Computed values

1. CoSrS2 (space group P4/nmm, tetragonal): PET-OMat-S (machine-learned potential) wavenumber of the lowest-lying optical phonon at the Brillouin zone centre (negative if imaginary) 57.99 cm-1
2. hcp Fe, (11-20) in-plane biaxial strain of -0.75%: DFT (r2SCAN) wavenumber of the lowest-lying optical phonon at the Brillouin zone centre (negative if imaginary) 248.3 cm-1
3. Al3Rh2 (space group P-3m1, trigonal): hybrid DFT (HSE06) wavenumber of the lowest-lying optical phonon at the Brillouin zone centre (negative if imaginary) 169.7 cm-1
4. AlNiMo (space group P-6m2, hexagonal): SevenNet-0 (machine-learned potential) wavenumber of the lowest-lying optical phonon at the Brillouin zone centre (negative if imaginary) 18.03 cm-1
5. SnCo2Ti (space group Fm-3m, cubic), lattice fixed to that of HfCo2Sn: DFT (r2SCAN) wavenumber of the lowest-lying optical phonon at the Brillouin zone centre (negative if imaginary) 180.1 cm-1
6. CuIrTi (space group Cmcm, orthorhombic), pressurized to 2.5 GPa: PET-OMAD-S (machine-learned potential) wavenumber of the lowest-lying optical phonon at the Brillouin zone centre (negative if imaginary) 37.90 cm-1
7. InGa5P3Sb3 (space group P3m1), -3% biaxial strain in the (11-20) plane, other dimensions held: DFT (r2SCAN) wavenumber of the lowest-lying optical phonon at the Brillouin zone centre (negative if imaginary) 23.02 cm-1
8. Cd3Mg2Se5 (space group I-4m2, tetragonal): DFT (PBEsol) wavenumber of the lowest-lying optical phonon at the Brillouin zone centre (negative if imaginary) 34.66 cm-1
9. WPd3 (space group I4/mmm), at 2.5 GPa: hybrid DFT (HSE06) wavenumber of the lowest-lying optical phonon at the Brillouin zone centre (negative if imaginary) 122.7 cm-1
10. NbZr2Hf2N5 (space group Imm2, orthorhombic): PET-OMAD-S (machine-learned potential) wavenumber of the lowest-lying optical phonon at the Brillouin zone centre (negative if imaginary) 64.56 cm-1